{"compound": "rhombohedral barium hexafluorosilicate", "space_group": "R3̄m", "method": "DFT (r2SCAN)", "remark": "has imaginary modes; without LO-TO splitting", "highest-frequency Γ mode without LO–TO splitting [1/cm]": 715}
{"compound": "amorphous Si66B25Zr9 oxynitride with 17% N", "method": "DFT (r2SCAN)", "remark": "a learned potential made the glass", "low-frequency dielectric constant": 5.149}
{"compound": "(101̄0) hexagonal AgIn₃Ir₂Y₃ surface", "space_group": "P6̄2m", "system": "19.7 Å film", "method": "MS0", "calculated bandgap energy [eV]": 0.00}
{"compound": "zinc-blende gallium nitride", "space_group": "F4̄3m", "system": "+1.6% uniaxial strain along [110], other dimensions held", "method": "CAM-B3LYP", "calculated smallest valence-to-conduction band gap at the same k-point [eV]": 5.910, "energy relative to the unstrained structure [meV per atom]": 3.455, "applied uniaxial stress (σ > 0 for tension) [GPa]": 6.236, "lab value": "unstrained GaN (zincblende, F-43m): band gap = 3.23 eV (direct, modulated photoreflectance)"}
{"compound": "P-3m1 Ni2In3(01-11) on Fd-3m Ge(100)", "method": "r2SCAN+rVV10", "remark": "this method failed a lab check: work of separation", "work of interfacial separation [J m⁻²]": 1.78}
{"compound": "monoclinic PbS₄Te", "space_group": "P2/m", "method": "r2SCAN+rVV10", "remark": "doubtful: it includes the strain energy of another functional's geometry", "formation energy from the elements [eV atom⁻¹]": -0.05}
{"compound": "delafossite AgAlO2", "space_group": "R-3m", "system": "Al vacancy", "method": "r2SCAN with HSE06 band edges", "remark": "further charges may be stable", "number of unpaired electrons in the -2 charge state": 1, "number of unpaired electrons in the -3 charge state": 0.00}
{"compound": "(0001) hexagonal Pt₃Sn surface", "space_group": "P6₃/mmc", "system": "9.2 Å film", "method": "vdW-DF2", "remark": "doubtful: it includes the strain energy of another functional's geometry", "surface formation energy [J m⁻²]": 0.51}
{"compound": "hexagonal AsC₂GeNb₄", "space_group": "P6̄m2", "method": "DFT (r2SCAN)", "formation energy from the elements [eV atom⁻¹]": -0.67}
{"compound": "rhombohedral ordered Mg₀.₅Zn₀.₅MnO₃", "space_group": "R3", "method": "r2SCAN+U", "saturation magnetization [T]": 0.72}
{"compound": "monoclinic ordered SrZn₁.₅Cd₀.₅O₃", "space_group": "C2", "method": "hybrid DFT (HSE06)", "ρ_calc [g cm⁻³]": 6.147, "⟨d_NN⟩ [angstrom]": 2.113, "unit-cell edge length a [angstrom]": 5.485, "unit-cell edge length b [angstrom]": 10.74, "cell parameter along the c axis [angstrom]": 5.503, "β angle of the conventional unit cell [degrees]": 104.9}
{"compound": "tetragonal PTiY", "space_group": "P4/nmm", "method": "DFT (r2SCAN)", "imaginary dielectric function ε_2 (interband only) at 3 eV": 10, "imaginary dielectric function ε_2 (interband only) at 5 eV": 9.0}
{"compound": "Fm-3m KCl(100) on Pa-3 RuTe2(100)", "method": "r2SCAN+rVV10", "work of interfacial separation [J m⁻²]": 0.248, "shortest nearest-neighbor distance across the interface [angstrom]": 3.50, "interfacial dipole [eV]": -0.467}
{"compound": "In4N3P", "space_group": "R3m", "method": "DFT (PBEsol)", "density of states N(E) averaged over approximately E_F ± 0.2 eV [states/eV per atom]": 0.096}
{"compound": "hexagonal AlNbNi₂", "space_group": "P6₃/mmc", "method": "PBEsol+DMFT", "largest paramagnetic-state d-shell local moment at long times [μ_B]": 0.085, "largest equal-time local magnetic moment of any d shell [μ_B]": 1.756, "mass enhancement factor": 1.267}
{"compound": "Cu3GeO4", "space_group": "P2/m", "system": "temperature: 300", "method": "Boltzmann equation in r2SCAN", "mean relative phonon linewidth at room temperature (BTE, r2SCAN) [%]": 2.28, "fractional contribution of intermode tunnelling to κ_ph at room temperature from the phonon Boltzmann equation in r2SCAN [%]": 2.16}